Calculated properties

We ran DFT-r2SCAN on PtAs (P-3m1) and found that its spectral width of the indefinite-permittivity range is 0.00 eV and its average interband dielectric loss factor ε″ over the 800–2500 nm band is 25. When Ni2Mg2Y (I4/mmm) is calculated with DFT-r2SCAN, the spectral width of the indefinite-permittivity range is 0.00 eV and the average interband dielectric loss factor ε″ over the 800–2500 nm band is 33. When Sn3ZnMg4 (P4/mmm) is calculated with DFT-r2SCAN, the spectral width of the indefinite-permittivity range is 0.00 eV and the average interband dielectric loss factor ε″ over the 800–2500 nm band is 36. We ran DFT-r2SCAN on Al2InPd3 (P4/mmm) and found that its spectral width of the indefinite-permittivity range is 0.00 eV and its average interband dielectric loss factor ε″ over the 800–2500 nm band is 10. When Pt8Te (I4/mmm) is calculated with DFT-r2SCAN, the spectral width of the indefinite-permittivity range is 0.00 eV and the average interband dielectric loss factor ε″ over the 800–2500 nm band is 76. When Ti2Ta3Nb2 (C2/m) is calculated with DFT-r2SCAN, the spectral width of the indefinite-permittivity range is 0.00 eV and the average interband dielectric loss factor ε″ over the 800–2500 nm band is 47. We ran DFT-r2SCAN on CaAs2 (Cmcm) and found that its spectral width of the indefinite-permittivity range is 0.75 eV and its average interband dielectric loss factor ε″ over the 800–2500 nm band is 18. We ran DFT-r2SCAN on Ni12Ti3Si (P4/mmm) and found that its spectral width of the indefinite-permittivity range is 0.00 eV and its average interband dielectric loss factor ε″ over the 800–2500 nm band is 44. We ran DFT-r2SCAN on AlPdTm (Pnma) and found that its spectral width of the indefinite-permittivity range is 0.00 eV and its average interband dielectric loss factor ε″ over the 800–2500 nm band is 36. We ran DFT-r2SCAN on CuRh2Mg (C2/m) and found that its spectral width of the indefinite-permittivity range is 0.00 eV and its average interband dielectric loss factor ε″ over the 800–2500 nm band is 47. When Al4PdNi3 (P4/mmm) is calculated with DFT-r2SCAN, the spectral width of the indefinite-permittivity range is 0.00 eV and the average interband dielectric loss factor ε″ over the 800–2500 nm band is 4.8. When GaZnSr3 (Cmcm) is calculated with r2SCAN+rVV10, the spectral width of the indefinite-permittivity range is 0.00 eV and the average interband dielectric loss factor ε″ over the 800–2500 nm band is 36. When Ni2LuGe2 (I4/mmm) is calculated with DFT-r2SCAN, the spectral width of the indefinite-permittivity range is 0.00 eV and the average interband dielectric loss factor ε″ over the 800–2500 nm band is 25. When Ga4Au3PtLa2 (P-4m2) is calculated with DFT-r2SCAN, the spectral width of the indefinite-permittivity range is 0.00 eV and the average interband dielectric loss factor ε″ over the 800–2500 nm band is 40. We ran r2SCAN+rVV10 on Bi3Ba6O2 (I4/mmm) and found that its spectral width of the indefinite-permittivity range is 0.00 eV and its average interband dielectric loss factor ε″ over the 800–2500 nm band is 3.6. When Ga11PdLa (C2/m) is calculated with DFT-r2SCAN, the spectral width of the indefinite-permittivity range is 0.00 eV and the average interband dielectric loss factor ε″ over the 800–2500 nm band is 95. When SnCoLa2Ca (P4/mmm) is calculated with DFT-r2SCAN, the spectral width of the indefinite-permittivity range is 0.00 eV and the average interband dielectric loss factor ε″ over the 800–2500 nm band is 34. When IrSr2Si3 (Fmmm) is calculated with DFT-r2SCAN, the spectral width of the indefinite-permittivity range is 0.04 eV and the average interband dielectric loss factor ε″ over the 800–2500 nm band is 28. When Bi6Pd6Ca (Immm) is calculated with DFT-r2SCAN, the spectral width of the indefinite-permittivity range is 0.00 eV and the average interband dielectric loss factor ε″ over the 800–2500 nm band is 43. We ran DFT-r2SCAN on Ga4Pd3Ca2 (Cmce) and found that its spectral width of the indefinite-permittivity range is 0.00 eV and its average interband dielectric loss factor ε″ over the 800–2500 nm band is 47. When ZnCuBa (P-6m2) is calculated with DFT-r2SCAN, the spectral width of the indefinite-permittivity range is 0.00 eV and the average interband dielectric loss factor ε″ over the 800–2500 nm band is 30. When CuAl (P-6m2) is calculated with DFT-r2SCAN, the spectral width of the indefinite-permittivity range is 0.00 eV and the average interband dielectric loss factor ε″ over the 800–2500 nm band is 42. When Mn2AuC (P63/mmc) is calculated with DFT-r2SCAN, the spectral width of the indefinite-permittivity range is 0.00 eV and the average interband dielectric loss factor ε″ over the 800–2500 nm band is 56. We ran DFT-r2SCAN on Nb5Hf (Cmmm) and found that its spectral width of the indefinite-permittivity range is 0.00 eV and its average interband dielectric loss factor ε″ over the 800–2500 nm band is 38. When Mo2W3V2 (C2/m) is calculated with DFT-r2SCAN, the spectral width of the indefinite-permittivity range is 0.00 eV and the average interband dielectric loss factor ε″ over the 800–2500 nm band is 39. We ran DFT-r2SCAN on GaPtMg2La (I4mm) and found that its spectral width of the indefinite-permittivity range is 0.00 eV and its average interband dielectric loss factor ε″ over the 800–2500 nm band is 33. When Al5Ag3La2 (P-4m2) is calculated with DFT-r2SCAN, the spectral width of the indefinite-permittivity range is 0.00 eV and the average interband dielectric loss factor ε″ over the 800–2500 nm band is 43. We ran DFT-r2SCAN on LaPd2GaGe (P4/nmm) and found that its spectral width of the indefinite-permittivity range is 0.00 eV and its average interband dielectric loss factor ε″ over the 800–2500 nm band is 29. We ran DFT-r2SCAN on Al7Pd4La3 (C2/m) and found that its spectral width of the indefinite-permittivity range is 0.00 eV and its average interband dielectric loss factor ε″ over the 800–2500 nm band is 47. When Ga3Y (R-3m) is calculated with DFT-r2SCAN, the spectral width of the indefinite-permittivity range is 0.00 eV and the average interband dielectric loss factor ε″ over the 800–2500 nm band is 57. When Sc5Mg2 (I4/mmm) is calculated with DFT-r2SCAN, the spectral width of the indefinite-permittivity range is 0.00 eV and the average interband dielectric loss factor ε″ over the 800–2500 nm band is 42. We ran DFT-r2SCAN on AlZn4Cu3La2 (P-4m2) and found that its spectral width of the indefinite-permittivity range is 0.00 eV and its average interband dielectric loss factor ε″ over the 800–2500 nm band is 44.